{"compound": "CaPt5Ga2", "space_group": "Immm", "method": "r2SCAN", "Ga quadrupolar coupling magnitude [MHz]": 28.5, "highest NQR transition frequency for Ga [MHz]": 16.2}
{"compound": "cubic U3ReO12", "space_group": "Im-3m, no. 229", "system": "under biaxial strain of +1.5% in the (110) plane", "method": "r2SCAN", "average in-plane stress (σ_xx + σ_yy)/2 (tensile > 0) [GPa]": 3.316}